DFT results

1. BaNa₂Si₂O₆ (P2₁): DFT-r2SCAN maximum Pockels coefficient r_max 0.61 pm/V, maximum electro-optic figure of merit n³r 2.62 pm/V, maximum electro-optic figure of merit n³r/ε (ε along the field) 0.29 pm/V
2. barium indium oxide Ba₈In₈O₁₉ (Cm): DFT-r2SCAN maximum Pockels coefficient r_max 3.63 pm/V, maximum electro-optic figure of merit n³r 33.2 pm/V, maximum electro-optic figure of merit n³r/ε (ε along the field) 1.69 pm/V
3. BaSiO3 (P212121): DFT-r2SCAN maximum Pockels coefficient r_max 1.35 pm/V, maximum electro-optic figure of merit n³r 6.44 pm/V, maximum electro-optic figure of merit n³r/ε (ε along the field) 0.40 pm/V
4. Mg₂SiO₄ (Cmc2₁): DFT-r2SCAN maximum Pockels coefficient r_max 1.81 pm/V, maximum electro-optic figure of merit n³r 9.69 pm/V, maximum electro-optic figure of merit n³r/ε (ε along the field) 0.53 pm/V
5. Al₂SrAs₂O₇ (R32): DFT-r2SCAN maximum Pockels coefficient r_max 1.04 pm/V, maximum electro-optic figure of merit n³r 5.53 pm/V, maximum electro-optic figure of merit n³r/ε (ε along the field) 0.72 pm/V
6. ZnBeSi₂As₄ (I4̄): DFT-r2SCAN maximum Pockels coefficient r_max 1.76 pm/V, maximum electro-optic figure of merit n³r 58.3 pm/V, maximum electro-optic figure of merit n³r/ε (ε along the field) 5.03 pm/V
7. Ca₄SbPO (I4mm): DFT-r2SCAN maximum Pockels coefficient r_max 1.50 pm/V, maximum electro-optic figure of merit n³r 28.6 pm/V, maximum electro-optic figure of merit n³r/ε (ε along the field) 1.97 pm/V
8. AlAgSiO₄ (I4̄): DFT-r2SCAN maximum Pockels coefficient r_max 2.11 pm/V, maximum electro-optic figure of merit n³r 10.1 pm/V, maximum electro-optic figure of merit n³r/ε (ε along the field) 1.49 pm/V
9. AlGaTeS (P3m1): r²SCAN and r²SCAN+rVV10 maximum Pockels coefficient r_max 2.56 pm/V, maximum electro-optic figure of merit n³r 47.8 pm/V, maximum electro-optic figure of merit n³r/ε (ε along the field) 4.92 pm/V
10. PtBaTeO₆ (P312): DFT-r2SCAN maximum Pockels coefficient r_max 0.46 pm/V, maximum electro-optic figure of merit n³r 4.07 pm/V, maximum electro-optic figure of merit n³r/ε (ε along the field) 0.40 pm/V
11. MgGeSb₂ (I4̄2d): r²SCAN and r²SCAN+rVV10 maximum Pockels coefficient r_max 8.83 pm/V, maximum electro-optic figure of merit n³r 413 pm/V, maximum electro-optic figure of merit n³r/ε (ε along the field) 28.7 pm/V
12. GeSiON2 (Cm): DFT-r2SCAN maximum Pockels coefficient r_max 1.40 pm/V, maximum electro-optic figure of merit n³r 9.33 pm/V, maximum electro-optic figure of merit n³r/ε (ε along the field) 1.35 pm/V